Computed values

hafnium cobalt germanide (HfCoGe) (Pnma) / r²SCAN / average Bader volume of Hf 13.7 Å³ / average Bader volume of Co 13.7 Å³ / average Bader volume of Ge 17.9 Å³
Rb₃WCl₂F₆ (P3̄m1) / r²SCAN+U / average Bader volume of Rb 28.2 Å³ / average Bader volume of W 9.5 Å³ / average Bader volume of Cl 36.7 Å³ / average Bader volume of F 16.4 Å³
Ag₂P₂O₅F₂ (C2/c) / r²SCAN+rVV10 / average Bader volume of Ag 18.8 Å³ / average Bader volume of P 2.9 Å³ / average Bader volume of O 14.6 Å³ / average Bader volume of F 13.7 Å³
Tl2CaSnO6 (R3) / r²SCAN / average Bader volume of Tl 16.8 Å³ / average Bader volume of Ca 11.5 Å³ / average Bader volume of Sn 10.2 Å³ / average Bader volume of O 13.8 Å³
sodium lithium mercury chloride (NaLiHg₂Cl₆) (R3̄) / r²SCAN+rVV10 / average Bader volume of Na 8.6 Å³ / average Bader volume of Li 3.6 Å³ / average Bader volume of Hg 23.5 Å³ / average Bader volume of Cl 29.0 Å³
BaCa₂LaPt intermetallic (P4/mmm) / r²SCAN / average Bader volume of Ba 44.2 Å³ / average Bader volume of Ca 21.1 Å³ / average Bader volume of La 50.2 Å³ / average Bader volume of Pt 58.2 Å³
C20H14CuO10 (P-1) / r²SCAN+rVV10 / average Bader volume of Cu 9.2 Å³ / average Bader volume of H 4.7 Å³ / average Bader volume of C 9.0 Å³ / average Bader volume of O 15.5 Å³
barium niobium telluride (BaNb₃Te₃) (P2₁/m) / r²SCAN+rVV10 / average Bader volume of Ba 27.7 Å³ / average Bader volume of Nb 16.8 Å³ / average Bader volume of Te 38.3 Å³